Mn8Ni6ZnGaSb8 (F-43m) by r2SCAN -> heat of formation -0.26 eV per atom
Ba$_{3}$PtGe$_{3}$ (C2/m, no. 12) by r2SCAN -> heat of formation -0.73 eV per atom